BaGa(BO3)F2 [P63/m], Cu on B's site by r2SCAN, against HSE06's band edges → E_C − E_D 5.94 eV, acceptor level position above E_v 2.90 eV, deepest defect energy level (above the VBM or below the CBM, whichever is closer) 2.90 eV, photon energy ħω_max at the maximum of the defect emission band 3.21 eV, defect capture barrier E_b (classical) 2.33 eV